{"formula": "SSe₃SnTa", "sg": "P3m1, no. 156", "xc": "r2SCAN+SOC", "density of states within about 0.2 eV of the Fermi level [states/eV per atom]": 0.366}
{"formula": "AgCl₆Mo", "sg": "R3̄, no. 148", "case": "+2% uniaxial strain along [1-100], other dimensions held", "xc": "DFT (PBEsol)", "density of states within about 0.2 eV of the Fermi level [states/eV per atom]": 0.575, "spin polarisation near the Fermi level [%]": 97.37, "largest spin moment on one atom [μB]": 0.742, "energy relative to the unstrained cell [meV/atom]": 1.042, "uniaxial stress, positive in tension [GPa]": 0.654}